Computed values

| crystal | symmetry | system | functional | remark | result |
|---|---|---|---|---|---|
| Cu3AsS0.417Se3.583 | I-42m | random alloy | hybrid DFT (HSE06) | - | calculated band gap with SOC 0.00 eV |
| Au7As | #225 | - | DFT (r2SCAN) | - | calculated band gap with SOC 0.00 eV |
| Pt3AuB | #12 | - | DFT (r2SCAN) | - | calculated band gap with SOC 0.00 eV |
| (Y0.104Lu0.896)2O3 | #206 | randomly substituted solid solution | hybrid DFT (HSE06) | - | calculated band gap with SOC 5.18 eV; calculated E_g bowing factor 0.15 eV; bowing parameter with spin-orbit coupling 0.33 eV |
| Mg12In5Bi2 | #12 | - | DFT (r2SCAN) | - | calculated band gap with SOC 0.00 eV |
| Fe4NiPd2Pt2 | #12 | - | DFT (r2SCAN) | - | calculated band gap with SOC 0.00 eV |
| AuNpN | #129 | - | DFT (r2SCAN) | - | calculated band gap with SOC 0.00 eV |
| Rb4TlZn3F12 | #229 | - | hybrid DFT (HSE06) | - | calculated band gap with SOC 1.41 eV |
| CaMgSn | #62 | - | DFT (r2SCAN) | - | calculated band gap with SOC 0.00 eV |
| MgGe0.125Si0.875As2 | #122 | randomly substituted solid solution | hybrid DFT (HSE06) | - | calculated band gap with SOC 1.78 eV |
| Ba5RhAu | #15 | - | DFT (r2SCAN) | - | calculated band gap with SOC 0.00 eV |
| V2Ir5Pd | #38 | - | DFT (r2SCAN) | - | calculated band gap with SOC 0.00 eV |
| Sr9Sn3N2 | #164 | - | DFT (r2SCAN) | - | calculated band gap with SOC 0.00 eV |
| Ca3ZrTi2Si3O15 | C2/c | - | PBE0 | - | calculated band gap with SOC 5.79 eV; crystal density 3.66 g/cc; ΔE vs. competing phases 9 meV atom⁻¹ |
| La4SbAs2Se | #10 | - | r2SCAN+rVV10 | - | calculated band gap with SOC 0.00 eV |
| Sc4Bi3Sb | #13 | - | hybrid DFT (HSE06) | - | calculated band gap with SOC 0.00 eV |
| La6Ge2SiTe3 | #12 | - | hybrid DFT (HSE06) | - | calculated band gap with SOC 0.00 eV |
| Sc5Bi3 | #193 | - | DFT (r2SCAN) | - | calculated band gap with SOC 0.00 eV |
| Hf0.886Zr0.114S2 | #164 | randomly substituted solid solution | hybrid DFT (HSE06) | - | calculated band gap with SOC 1.82 eV; calculated minimum direct band gap over the sampled k-points 2.74 eV; calculated E_g bowing factor 0.15 eV |
| Ca4PdAu | #123 | - | DFT (r2SCAN) | - | calculated band gap with SOC 0.00 eV |
| BaMgAu5Si2 | P4/mmm | - | DFT (r2SCAN) | - | calculated band gap with SOC 0.00 eV |
| Ga5As5H5IBr4 | #8 | - | hybrid DFT (HSE06) | - | calculated band gap with SOC 1.47 eV |
| YPt3Ga4 | P4/mmm | - | DFT (r2SCAN) | - | calculated band gap with SOC 0.00 eV |
| PdGeTe | #216 | - | hybrid DFT (HSE06) | - | calculated band gap with SOC 0.00 eV |
| Ba6AuP2N | #14 | - | hybrid DFT (HSE06) | - | calculated band gap with SOC 0.08 eV |
| HoAuGe | #186 | - | DFT (r2SCAN) | 4f levels left out | calculated band gap with SOC 0.00 eV |
| MgZrPdAu | #216 | - | DFT (r2SCAN) | - | calculated band gap with SOC 0.00 eV |
| BaAu2P | #119 | - | r2SCAN+rVV10 | - | calculated band gap with SOC 0.00 eV |
| LiMg14InSeS15 | #99 | - | hybrid DFT (HSE06) | - | calculated band gap with SOC 2.71 eV; crystal density 2.97 g/cc; ΔE vs. competing phases 30 meV atom⁻¹ |
| Cm(OH)2F | P21/m | - | DFT (r2SCAN) | - | calculated band gap with SOC 3.30 eV |
| Th3Cu4P4O2 | I4/mmm | - | DFT (r2SCAN) | - | calculated band gap with SOC 0.00 eV |
| Sr2Cu3AuSb4 | #115 | - | DFT (r2SCAN) | - | calculated band gap with SOC 0.00 eV |